Calculated properties

- CsNiP3O9 (R3): r²SCAN+U largest magnetic moment from the spin density integrated over an atomic sphere 1.76 μ_B
- Ba2LaUO6 (R-3): r²SCAN+U largest magnetic moment from the spin density integrated over an atomic sphere 0.91 μ_B
- BaPdPuS3 (P21/m): DFT (r2SCAN) largest magnetic moment from the spin density integrated over an atomic sphere 4.28 μ_B
- TaVSe3 (C2/m): r²SCAN+rVV10 largest magnetic moment from the spin density integrated over an atomic sphere 1.37 μ_B
- LaFe (R-3m): r²SCAN+rVV10 largest magnetic moment from the spin density integrated over an atomic sphere 2.55 μ_B
- MnPd2Au2 (C2/m): DFT (r2SCAN) largest magnetic moment from the spin density integrated over an atomic sphere 4.26 μ_B
- K3Ti2Br9 (P21): r²SCAN+U+rVV10 largest magnetic moment from the spin density integrated over an atomic sphere 0.85 μ_B, average spin splitting in the highest 1 eV of occupied states 0.001 eV, average spin splitting in the lowest 1 eV of unoccupied states 0.00 eV, stabilization energy of the best altermagnetic state over the best competing magnetic state -0.1 meV per magnetic atom
- Ta5Fe4P4 (I4/m): DFT (r2SCAN) largest magnetic moment from the spin density integrated over an atomic sphere 2.18 μ_B, stabilization energy of the best altermagnetic state over the best competing magnetic state -200 meV per magnetic atom